{"formula": "I4/mmm Ca4Bi2O(001) on Fd-3m Si(111)", "xc": "r2SCAN+rVV10", "shortest distance across [Å]": 2.83}
{"formula": "Cmcm CaAg (010) deposited on P-3m1 neodymium oxyselenide (0001)", "xc": "r2SCAN+rVV10", "shortest distance across [Å]": 2.34, "interface dipole [eV]": 0.62}
{"formula": "R-3c LaCuO3 (11-20) deposited on C2/c praseodymium niobate (010)", "xc": "r2SCAN+rVV10", "shortest distance across [Å]": 1.99, "interface dipole [eV]": -0.41}
{"formula": "Pmmn RuB2(001) on Pm-3m BaZrO3(100)", "xc": "r2SCAN+rVV10", "shortest distance across [Å]": 2.11, "interface dipole [eV]": 0.0676}
{"formula": "Fm-3m Ca(110) on Pna21 CdP2(100)", "xc": "r2SCAN+rVV10", "shortest distance across [Å]": 2.76, "interface dipole [eV]": -0.48}
{"formula": "Fm-3m tantalum carbide (100) deposited on P-3m1 AgScSe2 (10-10)", "xc": "r2SCAN+rVV10", "shortest distance across [Å]": 2.31, "interface dipole [eV]": -1.57}
{"formula": "Pm-3m ScAl3(111) on P63mc ZnO(11-20)", "xc": "r2SCAN+rVV10", "shortest distance across [Å]": 1.84, "interface dipole [eV]": -0.180}
{"formula": "P6_3mc gallium nitride (0001)B deposited on P6_3/mmc tungsten diselenide (0001), fit 2", "xc": "r2SCAN+rVV10", "shortest distance across [Å]": 3.33}
{"formula": "Fm-3m Au(110) on Amm2 La4O4Se3(110)", "xc": "r2SCAN+rVV10", "shortest distance across [Å]": 2.37, "interface dipole [eV]": 0.872}
{"formula": "Fm-3m platinum (110) deposited on C2/c zirconium molybdate (001)", "xc": "r2SCAN+rVV10", "shortest distance across [Å]": 1.99, "interface dipole [eV]": -0.02}
{"formula": "Pnma nickel monosilicide (111) deposited on P-4m2 InGaP2 (100) [zincblende (110)], fit 2", "xc": "r2SCAN+rVV10", "shortest distance across [Å]": 2.15, "interface dipole [eV]": -0.115}
{"formula": "I4_1md niobium phosphide (103) deposited on R-3m cadmium chloride (0001)", "xc": "r2SCAN+rVV10", "shortest distance across [Å]": 3.46, "interface dipole [eV]": 0.28}
{"formula": "Pbcn divanadium carbide (110) deposited on R-3 antimony triiodide (10-11)", "xc": "r2SCAN+rVV10", "shortest distance across [Å]": 2.65, "interface dipole [eV]": -0.66}
{"formula": "Fddd scandium(III) sulfide (001) deposited on Pn-3m cuprous oxide (110)", "xc": "r2SCAN+rVV10", "shortest distance across [Å]": 2.05}
{"formula": "I4_1/amd yttrium disilicide (001) deposited on R3m barium titanate (11-20)", "xc": "r2SCAN+rVV10", "shortest distance across [Å]": 1.69, "interface dipole [eV]": 0.94}
{"formula": "I4/mmm TiAl3(112) on P21/c TaON(100)", "xc": "r2SCAN+rVV10", "shortest distance across [Å]": 1.95, "interface dipole [eV]": -0.76}
{"formula": "Fm-3m vanadium nitride (100) deposited on Cm AlGa3N4 (010) [wurtzite (11-20)]", "xc": "r2SCAN+rVV10", "shortest distance across [Å]": 1.94, "interface dipole [eV]": -0.68}
{"formula": "Cmcm hafnium digermanide (010) deposited on Pm-3m strontium titanate (100)", "xc": "r2SCAN+rVV10", "shortest distance across [Å]": 2.00, "interface dipole [eV]": 2.36}
{"formula": "Pnma titanium monosilicide (110) deposited on Pnma Sr3SiO (100)", "xc": "r2SCAN+rVV10", "shortest distance across [Å]": 2.66, "interface dipole [eV]": 1.98}
{"formula": "Fm-3m zirconium dodecaboride (100) deposited on Pnma sodium pentasulfide (011), fit 3", "xc": "r2SCAN+rVV10", "shortest distance across [Å]": 1.89, "interface dipole [eV]": 0.327}
{"formula": "Ia-3d YAG (110) deposited on I-42d copper gallium diselenide (101)", "xc": "r2SCAN+rVV10", "shortest distance across [Å]": 1.81}
{"formula": "Im-3m tantalum (110) deposited on Fm-3m calcium fluoride (111)", "xc": "r2SCAN+rVV10", "shortest distance across [Å]": 2.08, "interface dipole [eV]": 1.82}
{"formula": "I4/mcm copper dialuminide (211) deposited on F-43m boron nitride (110)", "xc": "r2SCAN+rVV10", "shortest distance across [Å]": 1.96, "interface dipole [eV]": -0.961}
{"formula": "P3_221 silica (10-10) deposited on R-3m MgB9N (0001)", "xc": "r2SCAN+rVV10", "shortest distance across [Å]": 1.43}